Computed values

At the r2SCAN+rVV10 with HSE06 band edges level, Br vacancy in SrThBr6 (space group Pmma) (site 2f at 0.25 0.5 0.05, in the growth that favours it most) (remark: further charges may be stable) shows a ΔH_f (E_F = E_VBM + E_g/2) of -0.76 eV. According to r2SCAN, ScPd15Cu4 (space group P4/mmm) has an unscreened Drude plasma energy of 4.45 eV, a smallest principal value of unscreened ħω_p of 3.98 eV, a lowest plasmon energy of 8.02 eV, a −Re(ε)/Im(ε) at a wavelength of 633 nm of 0.50, an opaque-surface solar absorptance α_sol of 30 % and a visible light transmittance of a 10 nm film of 24 %. At the HSE06 + SOC level, electrons in SrVO2(PO4) (space group P21/c) (remark: The electrons are so heavy that they may hop rather than move in bands, which the calculation assumes) shows a Seebeck coefficient S at T = 600 K and doping concentration 1e+18 cm⁻³ of -777 uV/K, a Seebeck coefficient S at T = 600 K and doping concentration 1e+19 cm⁻³ of -579 uV/K, a Seebeck coefficient S at T = 600 K and doping concentration 1e+20 cm⁻³ of -380 uV/K and a Seebeck coefficient S at T = 600 K and doping concentration 1e+21 cm⁻³ of -182 uV/K. At the PBEsol level, Ir2As2TeSe (space group P21, No. 4) shows a calculated band gap E_g of 0.82 eV. At the HSE06 + SOC level, Hg0.375Cd0.625S0.6875Te0.3125/In0.25Al0.75P0.25Sb0.75, (110) orientation, at the in-plane lattice constant of InAs shows a valence band lineup (Hg0.375Cd0.625S0.6875Te0.3125 measured from In0.25Al0.75P0.25Sb0.75) of -0.615 eV, a calculated energy gap of Hg0.375Cd0.625S0.6875Te0.3125 of 0.735 eV and a calculated energy gap of In0.25Al0.75P0.25Sb0.75 of 1.413 eV. According to r2SCAN, GaFe4Ti (space group F-43m, No. 216) has a number of 4p electrons per gallium atom in filled states of 2.7 and an occupied Ga 4p band center relative to the Fermi level of -3.68 eV. According to r2SCAN, the N 1s core level of Zr2InN (space group P63/mmc) (reference: TiN, in space group 225) has a Fermi-level-referenced binding energy (BE) of 397.57 eV, a core-level shift (CLS) of 0.40 eV, an initial-state contribution to the core-level shift of 0.40 eV and a core-level shift due to final-state effects of 0.00 eV. At the r2SCAN level, Ni2MgCa2 (space group Immm, No. 71) (remark: metallic, and in good metals electrons carry most of the heat) shows a bulk-to-shear modulus ratio of 1.93, a speed of sound (longitudinal) of 4.94 km/s, a transverse sound velocity of 2.73 km/s, an average acoustic velocity of 3.05 km/s, a Debye characteristic temperature of 329 K and a minimum lattice thermal conductivity of 0.76 W/m-K. At the LDA level, MnMgSe2 (space group P-4m2, No. 115) shows a largest on-site spin moment of 4.109 Bohr magnetons, a MAE per atom (> 0 for easy axis) of 0.036 meV/atom, a magnetocrystalline anisotropy energy per unit volume (positive values favor an easy axis) of 0.237 MJ/m³ and a m_L (most magnetic element) of 0.018 Bohr magnetons. At the r2SCAN level, In2Zn2F7 (space group C2/m, No. 12) shows a ΔE_f of -2.33 eV atom⁻¹. At the r2SCAN+U shifted to the HSE06 gap level, CaNi2Fe(PO4)3 (space group Imma) shows a photon energy at which the direct absorption coefficient reaches 1 μm⁻¹ of 3.51 eV, a calculated optical absorption onset relative to E_g of 0.09 eV, a photon energy at which the direct absorption coefficient reaches 10 μm⁻¹ of 3.84 eV, an α at 589 nm (direct transitions only) of 0.00 per μm and a photovoltaic efficiency limit of a 0.5 μm film from direct optical transitions of 1.3 %. At the HSE06 with r2SCAN's spin-orbit shift level, the PtS2/ZrNCl vdW heterojunction shows a calculated energy gap of ZrNCl of 2.88 eV and a calculated energy gap of PtS2 of 2.62 eV. According to r2SCAN, PdY2S (space group Cmcm, No. 63) has a density of states at the Fermi level of 0.48 per eV per atom. According to r2SCAN, Zn2TiO4 (space group P4322) has a max. EO coefficient r_ij of 0.29 pm/V, a maximum electro-optic figure of merit n³r of 3.07 pm/V and a highest n³r normalized by the relative permittivity in the field direction of 0.15 pm/V. At the r2SCAN level, RuLaCa2O6 (space group P-1, No. 2) shows an energy offset ΔE to the next same-spin valence band of 0.12 eV. According to r2SCAN+rVV10 with HSE06 band edges, P-3m1 SnS2(0001) on P42/mnm GeO2(110) has a valence band lineup (SnS2 measured from GeO2) of 1.99 eV and a conduction band lineup (SnS2 measured from GeO2) of 0.53 eV.